DFT results

r2SCAN + spin-orbit coupling gives holes in AgScSe2 [P-3m1, trigonal] (remark: The undoped crystal's own electrons and holes change the coefficient by 10 μV/K or more up to 10¹⁸ per cm³ at 900 K, and the second set's often at heavier doping and lower temperature too. Those values hang on the gap, and on giving electrons and holes the same relaxation time. r2SCAN usually makes a gap too narrow. HSE06 gives these bands a gap of 1.38 eV) a Seebeck coefficient α for a doping density of 1e+18/cm³ at 600 K of 486 uV/K, a Seebeck coefficient α for a doping density of 1e+19/cm³ at 600 K of 299 uV/K, a Seebeck coefficient α for a doping density of 1e+20/cm³ at 600 K of 182 uV/K and a Seebeck coefficient α for a doping density of 1e+21/cm³ at 600 K of 121 uV/K.